Calculated properties

CeB₆ (Pm3̄m, no. 221) / DFT-LDA / unit cell volume 66.78 Å³ / number of atoms in the cell 7
9R Cu / GFN1-xTB (tight binding) / volume of the unit cell (hexagonal axes, 9 atoms) 125.9 Å³ / volume per atom 13.99 Å³
TiRuRhAl (P4mm, no. 99) / PET-OMat-S (machine-learned potential) / volume of the unit cell 56.70 Å³ / number of formula units Z 1
RbCdP (P4/nmm, no. 129) / r²SCAN / conventional cell volume (Z = 2) 166.2 Å³
FrSb(PO₄)₂ (P3̄, no. 147) / r²SCAN / conventional cell volume 193.9 Å³ / number of formula units Z 1
Ga3AlP3Sb (R3m) / GAM / cell volume (hexagonal axes) 554.8 Å³ / number of formula units Z 3 / volume per atom 23.12 Å³
Ca₆SnSe₂S₆ (Fm3̄m, no. 225) / TPSS / conventional cell volume 1526 Å³ / number of atoms in the cell 60
CsCuHfTe₃ (Cmcm, no. 63) / GGA-PBE / conventional cell volume 795.8 Å³ / number of formula units Z 4
PbHg₂ZnTe₃S (Pmm2, no. 25) / PBE0 / unit cell volume (Z = 1) 270.1 Å³
Pd₂AsTe₃ (P3̄m1, no. 164) / HSE / unit cell volume (Z = 2) 276.0 Å³ / volume per atom 23.00 Å³
AgBaAs (P6̄m2, no. 187) / GGA-PBEsol / cell volume (3 atoms) 80.49 Å³
Tl₃AlTe₃ (P1̄, no. 2) / r²SCAN / conventional cell volume (14 atoms) 494.3 Å³ / volume per atom 35.31 Å³
Cd₃Bi₂S₂Cl₈ (C2/m, no. 12) / r2SCAN+D3(BJ) / cell volume (Z = 2) 779.8 Å³ / volume per atom 25.99 Å³
KNaMg2As2 (P4mm) / PET-OMAD-S (machine-learned potential) / unit cell volume 148.4 Å³ / number of formula units Z 1
ordered Ba₀.₂Ca₀.₈Au (P4/mmm, no. 123) / r²SCAN / cell volume V (10 atoms) 249.1 Å³ / volume per atom 24.91 Å³
FrCs₂AgAt₄ (I4̄2m, no. 121) / r2SCAN+rVV10 / cell volume (16 atoms) 772.3 Å³ / volume per atom 48.27 Å³
IrIn₃ (Cmcm, no. 63) / r²SCAN / unit cell volume (Z = 4) 334.7 Å³
CsPbCrCl6 (P312) / r2SCAN+U+rVV10 / volume of the unit cell 305.4 Å³ / number of formula units Z 1 / volume per atom 33.93 Å³
TaIrCoAl (R3m) / HSE / unit cell volume (hexagonal axes, 12 atoms) 172.3 Å³
Ni₇PdSi₈ (P1̄, no. 2) / r²SCAN / unit cell volume 393.3 Å³ / number of formula units Z 2 / volume per atom 12.29 Å³
ordered Mg₀.₅Zn₁.₅La (P4/mmm, no. 123) / DFT-LDA / conventional cell volume 128.5 Å³ / number of atoms in the cell 6
Cu4Al3 (R3m) / EAM (force field) / cell volume V (hexagonal axes, 21 atoms) 274.2 Å³
La₂Pd₃AgSn₄ (P4̄m2, no. 115) / r²SCAN / unit cell volume 230.9 Å³ / number of atoms in the cell 10
KAgSe (P6₃/mmc, no. 194) / HSEsol / unit cell volume (6 atoms) 159.8 Å³ / volume per atom 26.64 Å³
cubic BaZrO₃ (Pm3̄m, no. 221) / HSE / unit cell volume 73.75 Å³ / number of atoms in the cell 5
TaMo₂N₃ (P3̄m1, no. 164) / PET-MAD-S 1.6 (machine-learned potential) / volume of the unit cell 123.3 Å³ / number of formula units Z 2
Ti₄Co₂Al₅ (P2/m, no. 10) / MS-PBEl / volume of the unit cell (11 atoms) 169.0 Å³
Mn3PtH (P-4m2) / r²SCAN / unit cell volume 59.90 Å³ / number of atoms in the cell 5 / volume per atom 11.98 Å³
A-type Lu2O3 (P-3m1) / vdW-DF-C09 / unit-cell volume (Z = 1) 62.84 Å³ / volume per atom 12.57 Å³
Ca₆Zn₅Ga (Cmmm, no. 65) / r²SCAN / unit cell volume (Z = 2) 584.6 Å³
Li₂NbBiO₆ (R3̄, no. 148) / r2SCAN+rVV10 / cell volume V (hexagonal axes) 332.1 Å³ / number of formula units Z 3 / volume per atom 11.07 Å³
HfZrSi4C6 (Cm) / r²SCAN / unit cell volume 289.6 Å³ / number of formula units Z 2